First-principles data

YMg2Ag4Zn (R-3m)
functional: r²SCAN
energy above hull (E_hull): 105 meV per atom
cohesive energy per atom: 2.73 eV per atom
density of states at the Fermi level: 0.43 per eV per atom
Sommerfeld parameter γ from the bare DOS at E_F: 8.16 mJ/(mol K²)
density ρ: 6.82 g/cc

Ga4SbAs3 (P-43m)
functional: r2SCAN+rVV10
C_V,m at 50 K: 58.4 J/(mol K)
C_V,m at 100 K: 121.6 J/(mol K)
C_V,m at 200 K: 172.8 J/(mol K)
C_V,m at 298 K: 186.4 J/(mol K)
C_V,m at 600 K: 196.0 J/(mol K)
C_V,m at 1000 K: 198.4 J/(mol K)

Sc8CO4N3 (R-3m)
functional: r²SCAN
energy above hull (E_hull): 1 meV per atom
cohesive energy per atom: 6.73 eV per atom
density of states at the Fermi level: 0.24 per eV per atom
Sommerfeld parameter γ from the bare DOS at E_F: 9.3 mJ/(mol K²)
density ρ: 4.37 g/cc

CoSe2 (C2/m)
functional: PBEsol+DMFT
linear specific heat coefficient γ: 2.901 mJ/(mol K²)
experiment: CoSe2 (phase not stated): Sommerfeld coefficient 18 mJ/(mol K²) (single crystal)